Compound  Symmetry  Method  Result
W₂Rh  Fd-3m, #227  PBEsol  unit cell volume (Z = 8) 380.5 Å³
BeMg2O3  Imm2  r2SCAN+rVV10  unit cell volume (12 atoms) 119.6 Å³
Ba₂Sr₈Mg  C2/m, #12  PET-OMat-S (machine-learned potential)  unit cell volume 1159 Å³; number of formula units Z 2
Sn₅Si₇  P3m1, #156  PBE  unit cell volume (Z = 1) 317.7 Å³
RuPt₂Zn  P4/mmm, #123  optB88-vdW  unit cell volume 59.25 Å³; number of formula units Z 1; volume per atom 14.81 Å³
InGaAsSb  R3m, #160  PBE  unit cell volume (hexagonal axes) 363.4 Å³; number of formula units Z 3
stannite Cu₂HgSnTe₄  -  r2SCAN+rVV10  unit cell volume 475.8 Å³; number of atoms in the cell 16; volume per atom 29.74 Å³
BaPt₂Ga₅  Immm, #71  r2SCAN  unit cell volume (16 atoms) 318.7 Å³